Cs4RbKBi2 [P-62m] was studied in PET-OMat-S (machine-learned potential), where its conventional cell volume equals 1368 Å³ and its number of formula units Z equals 3.
CsGaS$_{2}$-mC16 [C2/c, No. 15] was studied in vdW-DF3-opt2, where its conventional cell volume equals 480.0 Å³ and its number of formula units Z equals 4.
As1 Ga4 Sb3 [Cm, No. 8] was studied in r²SCAN, where its conventional cell volume equals 436.4 Å³, its number of atoms in the cell equals 16 and its volume per atom equals 27.28 Å³.
Ge1 Pd2 Si1 [P2$_{1}$/m, No. 11] was studied in MACE-MPA-0 (machine-learned potential), where its conventional cell volume equals 124.3 Å³ and its number of formula units Z equals 2.
Within r²SCAN+rVV10, As2 K1 Te1 [Pnma, No. 62] is found to have a conventional cell volume of 1049 Å³ and a number of atoms in the cell of 32.
Within r²SCAN, Ag8 As1 [I4/mmm, No. 139] is found to have a conventional cell volume of 314.3 Å³, a number of atoms in the cell of 18 and a volume per atom of 17.46 Å³.
Ge2Mg2SeS2Te [Cm] was studied in WC, where its conventional cell volume (16 atoms) equals 345.4 Å³.
Within r²SCANh, In7GaAl24P32 [P-43m] is found to have a conventional cell volume of 1373 Å³ and a number of atoms in the cell of 64.
Cs1 Fe1 O2 [Cc, No. 9] was studied in r²SCAN+U, where its conventional cell volume equals 593.0 Å³, its number of formula units Z equals 8 and its volume per atom equals 18.53 Å³.
Within SevenNet-0 (machine-learned potential), Cd3Zn3S5Se [Pmm2] is found to have a conventional cell volume (Z = 1) of 231.6 Å³.
Within PET-OMat-S (machine-learned potential), As1 Ce1 Cr1 S1 [P4/nmm, No. 129] is found to have a conventional cell volume (8 atoms) of 164.3 Å³.
β-ruthenium tetraphosphide was studied in vdW-DF2, where its conventional cell volume (Z = 3) equals 258.8 Å³ and its volume per atom equals 17.25 Å³.